* Ti2PdNi3Al2 (P3m1): PET-OMAD-S (machine-learned potential) cell volume V (Z = 1) 108.7 Å³, volume per atom 13.58 Å³
* C38H30S2 (P-1): r2SCAN+rVV10 conventional cell volume (Z = 1) 662.9 Å³
* Ca2MgRhO6 (R-3, No. 148): PET-OMat-S (machine-learned potential) (remark: not the ground state) cell volume (hexagonal axes) 354.2 Å³, number of formula units Z 3
* GaAl2As3 (P3m1): DFT-LDA volume of the conventional unit cell (Z = 1) 133.7 Å³, volume per atom 22.29 Å³